| Crystal | Space group | Functional | Remark | Result |
|---|---|---|---|---|
| Ca2OsLiO6 | Fm-3m | MACE-MPA-0 (machine-learned potential) | - | unit cell volume (Z = 4) 465.5 Å³ |
| NiPt2Ti | I4/mmm | DFT-r2SCAN | - | cell volume 111.7 Å³; number of formula units Z 2 |
| Al2SSe2 | I41md | DFT-HSE06 | - | unit-cell volume (20 atoms) 547.8 Å³; volume per atom 27.39 Å³ |
| AuIn2 | Fm-3m | DFT-r2SCAN | - | conventional cell volume (12 atoms) 282.6 Å³ |
| Au4PdY | F-43m | DFT (LDA) | - | cell volume V (24 atoms) 436.2 Å³ |
| Cu2SrSiSe2Te2 | C2 | vdW-DF3-opt2 | - | unit cell volume (Z = 2) 402.8 Å³; volume per atom 25.18 Å³ |
| AlCuTi | I4mm | PET-OMat-S (machine-learned potential) | - | volume of the conventional unit cell 87.31 Å³; number of atoms in the cell 6; volume per atom 14.55 Å³ |
| BiTeO | I4/mmm | PET-OMAD-S (machine-learned potential) | - | unit cell volume (Z = 4) 279.8 Å³ |
| Pt2Zn4InSi | P-6m2 | DFT-r2SCAN | - | unit cell volume (Z = 1) 131.0 Å³; volume per atom 16.38 Å³ |
| RuTlCsCl6 | F-43m | DFT-r2SCAN | - | volume of the unit cell 1006 Å³; number of formula units Z 4 |
| SnFeU | P-62m | DFT-PBEsol | doubtful | unit cell volume 165.0 Å³; number of formula units Z 3 |
| SnNaN | P63mc | PET-MAD-S 1.6 (machine-learned potential) | - | cell volume (Z = 2) 105.5 Å³ |
| Ag5Mg | R32 | DFT (LDA) | - | unit-cell volume (hexagonal axes) 292.5 Å³; number of atoms in the cell 18 |
| In4BAs3Sb2 | Cm | DFT-HSE06 | - | volume of the conventional unit cell (20 atoms) 543.9 Å³ |
| Ga3RbF8 | P4/nmm | r2SCAN+rVV10 | - | unit cell volume 335.3 Å³; number of atoms in the cell 24; volume per atom 13.97 Å³ |
| Ni4LaSi | Cmmm | r2SCAN+rVV10 | - | cell volume V 167.8 Å³; number of atoms in the cell 12; volume per atom 13.98 Å³ |
| wurtzite GaSb | P63mc | r2SCAN+rVV10 | - | volume of the unit cell 113.6 Å³; number of atoms in the cell 4 |
| Ag3Ni2Sc3 | P-62m | DFT-r2SCAN | - | volume of the unit cell (Z = 1) 138.6 Å³ |
| Nb3TiB4 | Pmm2 | r2SCAN+SOC | - | unit cell volume 89.62 Å³; number of atoms in the cell 8 |
| ordered Sn0.5Ge0.5O2 | Cmmm | DFT-PBE | - | volume of the unit cell (12 atoms) 136.5 Å³; volume per atom 11.37 Å³ |
| Nb2AlC MAX phase | P63/mmc | DFT-PBEsol | - | unit cell volume 114.3 Å³; number of atoms in the cell 8; volume per atom 14.29 Å³ |
| BaAs2P | C2/m | DFT (LDA) | - | cell volume V 405.4 Å³; number of atoms in the cell 16; volume per atom 25.34 Å³ |
| α-PdTi | - | r2SCANh | - | volume of the conventional unit cell 61.92 Å³; number of atoms in the cell 4; volume per atom 15.48 Å³ |
| PdF2 | Immm | DFT-r2SCAN | - | cell volume (Z = 12) 529.2 Å³ |